Computed values

[PBEsol, with HSE06's band energies] MgS (F-43m): τm (holes) = 8 fs, mobility of holes along the most favourable axis, computed using full matrix elements = 8 cm²/Vs, p-type Seebeck coefficient magnitude predicted by that model for 10¹⁸ carriers/cm³ = 630 μV K⁻¹, valence-band DOS mass m*_DOS based on HSE06 band energies = 3.52 m_e, electron weighted mobility μw (mobility × DOS mass^(3/2)) = 34 cm²/Vs, p-type weighted mobility μp(md*/m0)^(3/2) = 55 cm²/Vs